Simulation summary

SrAgO2 (C2/m) / r2SCAN+D4 / conventional cell volume (Z = 4): 244.0 Å³
NbTi$_2$Ge$_6$ (C222) / PET-OMAD-S (machine-learned potential) / unit-cell volume (18 atoms): 281.1 Å³
MnBa$_2$SeO$_6$ (P4/mmm) / r2SCAN+rVV10 (remark: not the ground state) / volume of the unit cell: 126.3 Å³ / number of formula units Z: 1 / volume per atom: 12.63 Å³
ordered Li$_2$Se$_{0.5}$S$_{0.5}$ (P4/mmm) / DFT (PBE) / conventional cell volume: 100.3 Å³ / number of atoms in the cell: 6
Ga$_2$InB$_2$As$_5$ (R3m) / PET-OMAD-S (machine-learned potential) / unit cell volume (hexagonal axes, 30 atoms): 596.7 Å³
AgLi$_2$F$_4$ (I4/mmm) / DFT (r2SCAN) / unit cell volume: 163.8 Å³ / number of formula units Z: 2
LaTh2H6 (I4/mmm) / DFT (r2SCAN) / cell volume: 253.8 Å³ / number of atoms in the cell: 18
Co$_2$YP$_2$ (P4/nmm) / DFT (r2SCAN) / cell volume: 137.5 Å³ / number of atoms in the cell: 10 / volume per atom: 13.75 Å³
LiCuC$_2$N$_2$ (P3m1) / DFT (r2SCAN) / unit cell volume (Z = 1): 70.92 Å³
PbLi$_2$SiSe$_3$S (Cm) / DFT (r2SCAN) / cell volume (Z = 2): 367.0 Å³
Ga$_2$Pt$_2$Mg (Pmmn) / DFT (r2SCAN) / cell volume (Z = 2): 167.3 Å³
Al$_2$Hg$_2$Li (P4/nmm) / PET-OMAD-S (machine-learned potential) / volume of the unit cell: 209.0 Å³ / number of formula units Z: 2 / volume per atom: 20.90 Å³
Co$_2$Cu$_2$Ru$_3$ (C2/m) / DFT (PBEsol) / unit cell volume: 169.2 Å³ / number of atoms in the cell: 14
Pt5CdSi (P4/mmm) / SG4 / unit cell volume: 109.1 Å³ / number of atoms in the cell: 7
HfTi (P4/mmm) / PET-OMAD-S (machine-learned potential) / unit cell volume: 38.26 Å³ / number of formula units Z: 1
Co$_2$BaO$_4$ (Cmc2$_1$) / hybrid DFT (HSE06) / unit-cell volume (56 atoms): 850.1 Å³
SnSi$_4$Ge$_5$ (I$\bar{4}$m2) / DFT (PBEsol) / volume of the conventional unit cell: 461.5 Å³ / number of formula units Z: 2
GaHgCuIr (I$\bar{4}$m2) / DFT (r2SCAN) / volume of the unit cell (Z = 2): 121.8 Å³ / volume per atom: 15.22 Å³
Ni$_2$PdRuGe$_4$ (Pm) / DFT (PBEsol) / volume of the conventional unit cell (Z = 1): 113.6 Å³
In$_2$Au$_5$Ag (I4/mmm) / hybrid DFT (HSE06) (remark: doubtful: it relaxed to a cell whose proportions differ from the given one's by over 8%) / cell volume: 295.1 Å³ / number of atoms in the cell: 16 / volume per atom: 18.45 Å³
Ba3PtO4 (I4/mmm) / SOGGA11 / unit-cell volume: 297.0 Å³ / number of atoms in the cell: 16 / volume per atom: 18.56 Å³
CaLa2Ru6P6 (Immm) / DFT (r2SCAN) / volume of the unit cell (30 atoms): 522.9 Å³ / volume per atom: 17.43 Å³
Ti$_2$ZnMgO$_6$ (R3) / DFT (PBEsol) / unit-cell volume (hexagonal axes): 306.8 Å³ / number of formula units Z: 3
IrCsGe (P4/nmm) / r2SCAN+rVV10 / cell volume: 211.4 Å³ / number of atoms in the cell: 6
Bi$_3$Se$_4$ (R$\bar{3}$m) / PBE+D3(BJ) / cell volume (hexagonal axes): 594.5 Å³ / number of formula units Z: 3
gamma-PbCsI$_3$ (Pnma) / optB88-vdW / unit cell volume (20 atoms): 943.0 Å³
tetragonal ZrO$_2$ / MACE-MPA-0 (machine-learned potential) / conventional cell volume: 70.57 Å³ / number of formula units Z: 2
Sn$_2$OFBr (Cmme) / DFT (LDA) / unit cell volume (20 atoms): 383.8 Å³ / volume per atom: 19.19 Å³
Pb$_2$SrS$_3$ (P$\bar{3}$m1) / SCAN+rVV10 / conventional cell volume: 160.0 Å³ / number of atoms in the cell: 6 / volume per atom: 26.67 Å³
PtNaKAs$_2$ (Cmcm) / DFT (PBEsol) / unit cell volume: 478.1 Å³ / number of formula units Z: 4 / volume per atom: 23.90 Å³
Al$_2$BaSe$_4$ (Ama2) / r2SCAN+rVV10 / cell volume: 801.1 Å³ / number of formula units Z: 4
Al$_2$Tl$_4$Ca$_3$ (C2/m) / PET-MAD-S 1.6 (machine-learned potential) / volume of the conventional unit cell (18 atoms): 475.2 Å³